First-principles data

DFT-r2SCAN gives ScBS3 (C2/m) a unit cell volume of 332.0 Å³ and a number of atoms in the cell of 20.

MACE-MPA-0 (machine-learned potential) gives W5Fe (P4/mmm) a unit-cell volume (Z = 1) of 91.48 Å³ and a volume per atom of 15.25 Å³.

DFT-r2SCAN predicts that O1 Rb6 Te2 (Fm-3m) has a unit cell volume of 1365 Å³, a number of atoms in the cell of 36 and a volume per atom of 37.91 Å³.

r2SCAN+rVV10 gives mullite-type Bi2Al4O9 a volume of the unit cell of 354.3 Å³, a number of formula units Z of 2 and a volume per atom of 11.81 Å³.